Simulation summary

* La₄O₂N₂Se (space group R3m, rhombohedral): DFT-r2SCAN density ρ 6.45 g cm⁻³, energy relative to competing phases 36 meV per atom, cohesive energy 6.25 eV/atom
* Ni₂TeI (space group P4mm, tetragonal), double counting: fixed, kelvin: 600: PBEsol+DMFT at 600 K with a fixed double counting, paramagnetic paramagnetic DMFT band gap 0.0 eV, DMFT quasiparticle mass enhancement m*/m_b 2.0, Sommerfeld coefficient γ per formula unit from DMFT 29.8 mJ/(mol K²), maximum persistent local magnetic moment along one axis in the paramagnetic state (DMFT) 0.3 Bohr magnetons, largest single-axis instantaneous local moment from dynamical mean-field theory 1.02 Bohr magnetons